{"formula": "YFeGe3", "sg": "I4mm", "xc": "r2SCAN + spin-orbit coupling", "magnetic anisotropy constant [MJ/m³]": -0.24, "magnetic anisotropy energy [meV per magnetic atom]": -0.13, "spin magnetisation [T]": 0.07}